## Fe$_2$Cs$_3$F$_9$ (space group P6$_3$/mmc)
r2SCAN+U results
remark: without LO-TO splitting
highest zone-center phonon: 574 cm-1

## Mo$_3$Ba$_4$O$_{10}$ (space group C2/m)
r2SCAN+U results
mean Bader charge (Ba): 1.56 e
mean Bader charge (Mo): 2.29 e
mean Bader charge (O): -1.31 e

## thallium triborate (TlB$_3$O$_5$) (space group C2/c)
DFT-r2SCAN results
electrons per atom (filled shells, O 2p): 4.9
band centre from the valence band top (filled shells, O 2p): -3.79 eV

## terbium arsenide (100)/SrNb$_4$O$_6$(001) stack
r2SCAN+rVV10 results
work of separation: 1.78 J/m²
shortest distance across: 2.37 Å
contact potential: 2.45 eV

## calcium iodide (0001)/digallium pentatelluride (100) stack
r2SCAN+rVV10 results
work of separation: 0.129 J/m²
shortest distance across: 3.90 Å
interface dipole: -0.0928 eV

## Ga$_2$Ru$_3$Mn (space group P$\bar{3}$m1), lattice parameters set to MnNi$_3$Ga$_2$ values
DFT-PBEsol results
lowest optical phonon at the zone centre (negative if imaginary): 177.5 cm⁻¹

## Ru$_4$Ti$_3$Sb (space group R$\bar{3}$m)
BEEF-vdW results
volume: 15.2 Å³/atom

## Ba$_7$ZrB$_6$O$_{18}$ (space group R$\bar{3}$), O vacancy defect, 18f site at (0.04, 0.87, 0.17)
r2SCAN with HSE06 band edges results
emission width at 300 K (electron capture at charge +2): 0.82 eV

## caesium ferrate (Cs$_2$FeO$_4$) (space group Pnma)
r2SCAN+U results
vibrational free energy (50 K): 52 meV/atom
vibrational free energy (100 K): 47 meV/atom
vibrational free energy (200 K): 26 meV/atom
vibrational free energy (298 K): -4 meV/atom
vibrational free energy (600 K): -134 meV/atom
vibrational free energy (1000 K): -362 meV/atom

## PbGe4SSe4 (space group R3m)
DFT-r2SCAN results
bulk modulus: 34 GPa

## SnCu$_2$Sc$_2$ (space group P4/mbm)
DFT-r2SCAN results
electrons per atom (filled shells, Sn 5p): 3.3
band centre from the Fermi level (filled shells, Sn 5p): -3.03 eV

## Al$_4$GaNi (space group I4$_1$/amd)
DFT-r2SCAN results
field gradient's asymmetry (Al): 0.82
quadrupole coupling size (Al): 7.26 MHz
highest NQR line (Al): 1.98 MHz

## HgGdCsSe$_3$ (space group Cmcm)
revPBE results
formation energy: -1.19 eV/atom

## Sr$_2$NiP$_2$O$_8$ (space group P2$_1$/c)
r2SCAN+U results
other spins edge below the valence band top: 0.21 eV
other spins edge above the conduction band bottom: 0.24 eV

## CrFeCu$_2$O$_4$ (space group P$\bar{3}$m1)
r2SCAN+U results
electrons per atom (filled shells, Cu 3d): 9.6
band centre from the valence band top (filled shells, Cu 3d): -1.57 eV
electrons per atom (filled shells, Fe 3d): 5.7
band centre from the valence band top (filled shells, Fe 3d): -6.87 eV
electrons per atom (filled shells, Cr 3d): 4.1
band centre from the valence band top (filled shells, Cr 3d): -2.95 eV

## 2H-MoS2 (space group P63/mmc), interstitial Mo
DFT-HSE06 results
transition level above valence band (+3/+2): 0.22 eV
transition level below conduction band (+3/+2): 1.24 eV
transition level above valence band (+2/+1): 0.82 eV
transition level below conduction band (+2/+1): 0.63 eV

## boron subarsenide (B$_6$As) (space group R$\bar{3}$m)
DFT-r2SCAN results
electron density of states mass: 0.92 m_e
effective density of conduction states at 300 K: 2.2e+19 per cm³
distance to the next conduction band: 0.98 eV
hole mass: 0.73 m_e
hole density of states mass: 1.1 m_e
effective density of valence states at 300 K: 2.9e+19 per cm³

## NiTa$_2$Ge (space group P$\bar{1}$)
DFT-r2SCAN results
unscreened plasma energy of free electrons: 2.72 eV
least unscreened plasma energy over polarisations: 2.52 eV
lowest plasmon: 20.31 eV
sunlight absorbed by an opaque piece: 45 %
daylight through a 10 nm film: 23 %
width of hyperbolic range: 0.00 eV

## BaS$_3$O$_9$ (space group P2$_1$), holes
r2SCAN + SOC results
remark: The holes are so heavy that they may hop rather than move in bands, which the calculation assumes
Seebeck coefficient at 600 K (doping 1e+18 per cm³): 798 μV/K
Seebeck coefficient at 600 K (doping 1e+19 per cm³): 599 μV/K
Seebeck coefficient at 600 K (doping 1e+20 per cm³): 400 μV/K
Seebeck coefficient at 600 K (doping 1e+21 per cm³): 194 μV/K

## C$_{10}$H$_{14}$MgN$_4$O$_8$ (space group P$\bar{1}$), at 1 GPa
Hartree-Fock results
calculated band gap: 11.72 eV

## TaNi$_2$(001) on an aluminum fluoride (01$\bar{1}$2) substrate
r2SCAN+rVV10 with HSE06 band edges results
remark: this method failed a lab check: a barrier's change between two metals on one substrate
electron barrier: 3.44 eV
hole barrier: 7.31 eV

## a-Si$_{26.1}$Al$_{8.7}$O$_{65.2}$
a learned potential results
density: 2.287 g/cm³
number density: 68.502 atoms/nm³
mean coordination of the cations: 4.022

## tristrontium tungstate (Sr$_3$WO$_6$) (space group R$\bar{3}$), C-for-O substitution, 18f site at (0.03, 0.18, 0.41)
r2SCAN with HSE06 band edges results
remark: further charges may be stable
transition level below conduction band (+4/+3): 4.09 eV
transition level above valence band (+3/+2): 1.86 eV
transition level below conduction band (+3/+2): 2.87 eV
transition level above valence band (+2/+1): 2.54 eV
transition level below conduction band (+2/+1): 2.19 eV

## LaAsTe(001)/Ba$_3$As$_2$O$_8$(01$\bar{1}$2) stack
r2SCAN+rVV10 results
work of separation: 1.05 J/m²
shortest distance across: 2.52 Å
interface dipole: 1.42 eV